{"formula": "SrAl2Si2O8", "sg": "P-3c1", "case": "at 300 K", "xc": "r2SCAN", "frequency below which heat is carried in 100 nm grains (50%) [cm-1]": 115, "frequency below which heat is carried in 100 nm grains (90%) [cm-1]": 350}
{"formula": "MgV2Br6", "sg": "#12", "xc": "HSE06", "sizes of the largest moments within atomic spheres (V) [μB]": 2.58}
{"formula": "MnCr2GeS6", "sg": "#146", "case": "Cu_i⁰ defect, 30-atom supercell, elemental reference states", "xc": "r2SCAN+rVV10", "formation energy [eV]": 0.3}
{"formula": "NiPd4In", "sg": "#65", "case": "under 3 GPa pressure", "xc": "r2SCAN", "density of states within about 0.2 eV of the Fermi level [states/eV per atom]": 0.655, "spin polarisation near the Fermi level [%]": -46.31, "largest spin moment on one atom [μB]": 0.834}
{"formula": "delafossite CoPdO2", "sg": "R-3m", "xc": "RPBE", "isotropic shear modulus [GPa]": 80.8, "isotropic Young's modulus [GPa]": 211, "isotropic Poisson's ratio": 0.306, "elastic constant C11 [GPa]": 280, "elastic constant C12 [GPa]": 102, "elastic constant C13 [GPa]": 114}
{"formula": "Ag2MgGeS4", "sg": "#82", "case": "F_S defect", "xc": "HSE06", "transition level above valence band (+1/-1) [eV]": 1.67, "transition level below conduction band (+1/-1) [eV]": 0.76}
{"formula": "BaFeS2O8", "sg": "#164", "case": "+0.75% uniaxial deformation along [0001]", "xc": "PBEsol", "magnetic moment [μB/atom]": 0.3}
{"formula": "Cu4SiP8", "sg": "I41/a", "xc": "PBEsol", "density [g/cm³]": 4.26, "energy above competing phases [meV/atom]": 6}
{"formula": "CaCu2GeSi", "sg": "#107", "xc": "r2SCAN", "mean Bader basin volume (Ca) [Å³]": 13.2, "mean Bader basin volume (Cu) [Å³]": 15.0, "mean Bader basin volume (Ge) [Å³]": 21.2, "mean Bader basin volume (Si) [Å³]": 18.7}
{"formula": "La0.5Y0.5Al0.75Sc0.25O3/KTaO3 heterojunction grown on SrTiO3(001)", "xc": "a dielectric-dependent hybrid+SOC", "remark": "this method failed a lab check: barrier for electrons", "electron barrier from the first layer into the second [eV]": -3.10}
{"formula": "cubic BaZrO3 (110) covered by monoclinic NbAs2 (001)", "xc": "r2SCAN+rVV10", "shortest distance across [Å]": 2.00, "interface dipole [eV]": 1.09}
{"formula": "Ag4S3", "sg": "#141", "xc": "LDA", "density of states within about 0.4 eV of the Fermi level [states/eV per atom]": 0.390}
{"formula": "K3CeY3Se8", "sg": "#166", "xc": "r2SCAN+rVV10", "field gradient Vzz (K) [×10²¹ V/m²]": -1.34, "field gradient's asymmetry (K)": 0.33, "quadrupole coupling size (K) [MHz]": 1.95, "highest NQR line (K) [MHz]": 0.992, "field gradient Vzz (Ce) [×10²¹ V/m²]": 5.45, "field gradient's asymmetry (Ce)": 0.00}
{"formula": "C9H11NOS", "sg": "#2", "xc": "r2SCAN+rVV10", "bulk modulus [GPa]": 11}
{"formula": "β-NaFeO2-type LiGaSe2", "xc": "r2SCAN", "mean longitudinal polar phonon [meV]": 36}
{"formula": "NH4HF2", "sg": "Pmna", "xc": "r2SCAN+rVV10", "elastic constant (C11) [GPa]": 49.7, "elastic constant (C12) [GPa]": 18.8, "elastic constant (C13) [GPa]": 22.9, "elastic constant (C22) [GPa]": 34.6, "elastic constant (C23) [GPa]": 24.0, "elastic constant (C33) [GPa]": 53.6}